Simulation summary

LaAuGa2Al [Imm2] was studied in r2SCAN meta-GGA, where its electrons per atom (filled shells, La 5d) equals 2.2, its band centre from the Fermi level (filled shells, La 5d) equals -2.42 eV, its electrons per atom (filled shells, La 4f) equals 0.2, its band centre from the Fermi level (filled shells, La 4f) equals -1.68 eV, its electrons per atom (filled shells, Au 5d) equals 9.5 and its band centre from the Fermi level (filled shells, Au 5d) equals -5.64 eV. Ta2CSb2 [R-3m] was studied in r²SCAN+rVV10, where its electrons per atom (filled shells, Sb 5p) equals 3.2 and its band centre from the Fermi level (filled shells, Sb 5p) equals -3.25 eV. BaPd4Bi2 [I4/mcm] was studied in r2SCAN meta-GGA, where its electrons per atom (filled shells, Ba 5p) equals 6.0, its band centre from the Fermi level (filled shells, Ba 5p) equals -13.88 eV, its electrons per atom (filled shells, Pd 4d) equals 9.5, its band centre from the Fermi level (filled shells, Pd 4d) equals -2.74 eV, its electrons per atom (filled shells, Bi 6s) equals 1.7 and its band centre from the Fermi level (filled shells, Bi 6s) equals -11.31 eV. Within r²SCAN+rVV10, HgGeF5 [P-1] is found to have an electrons per atom (filled shells, F 2p) of 5.6 and a band centre from the valence band top (filled shells, F 2p) of -3.89 eV. Within r2SCAN meta-GGA, KTl(BH4)2 [R-3m] is found to have an electrons per atom (filled shells, B 2p) of 2.8, a band centre from the valence band top (filled shells, B 2p) of -1.48 eV, an electrons per atom (filled shells, H 1s) of 1.0 and a band centre from the valence band top (filled shells, H 1s) of -2.72 eV. Within r2SCAN meta-GGA, ZnMoO4 [C2/m] is found to have an electrons per atom (filled shells, Zn 3d) of 9.9, a band centre from the valence band top (filled shells, Zn 3d) of -3.85 eV, an electrons per atom (filled shells, Mo 4d) of 3.4, a band centre from the valence band top (filled shells, Mo 4d) of -3.79 eV, an electrons per atom (filled shells, O 2p) of 4.9 and a band centre from the valence band top (filled shells, O 2p) of -2.29 eV. BaRh4Ge6 [I-42m] was studied in r2SCAN meta-GGA, where its electrons per atom (filled shells, Ba 5p) equals 5.9, its band centre from the Fermi level (filled shells, Ba 5p) equals -13.05 eV, its electrons per atom (filled shells, Rh 4d) equals 8.4, its band centre from the Fermi level (filled shells, Rh 4d) equals -3.19 eV, its electrons per atom (filled shells, Ge 4s) equals 1.5 and its band centre from the Fermi level (filled shells, Ge 4s) equals -8.84 eV. Li3CrPu2S6 [C2/m] was studied in r2SCAN meta-GGA, where its electrons per atom (filled shells, Cr 3d) equals 4.6, its band centre from the valence band top (filled shells, Cr 3d) equals -2.74 eV, its electrons per atom (filled shells, Pu 6d) equals 2.1, its electrons per atom (filled shells, Pu 5f) equals 5.3, its band centre from the valence band top (filled shells, Pu 5f) equals -0.71 eV and its electrons per atom (filled shells, S 3p) equals 4.8. Within r2SCAN meta-GGA, Pd5Pt4Ag [P4/mmm] is found to have an electrons per atom (filled shells, Pd 4d) of 9.3, a band centre from the Fermi level (filled shells, Pd 4d) of -2.64 eV, an electrons per atom (filled shells, Pt 5d) of 8.9, a band centre from the Fermi level (filled shells, Pt 5d) of -3.11 eV, an electrons per atom (filled shells, Ag 4d) of 9.8 and a band centre from the Fermi level (filled shells, Ag 4d) of -4.29 eV. Y2Ni4IrGe3 [P-4m2] was studied in r2SCAN meta-GGA, where its electrons per atom (filled shells, Y 4d) equals 2.1, its band centre from the Fermi level (filled shells, Y 4d) equals -2.81 eV, its electrons per atom (filled shells, Ni 3d) equals 8.9, its band centre from the Fermi level (filled shells, Ni 3d) equals -2.19 eV, its electrons per atom (filled shells, Ir 5d) equals 8.1 and its band centre from the Fermi level (filled shells, Ir 5d) equals -3.05 eV. Ti3GaC2 [P63/mmc] was studied in r2SCAN meta-GGA, where its electrons per atom (filled shells, C 2p) equals 3.4 and its band centre from the Fermi level (filled shells, C 2p) equals -3.31 eV. HfCl4 [P2/c] was studied in r²SCAN+rVV10, where its electrons per atom (filled shells, Hf 5d) equals 2.4, its electrons per atom (filled shells, Cl 3p) equals 5.3 and its band centre from the valence band top (filled shells, Cl 3p) equals -1.59 eV.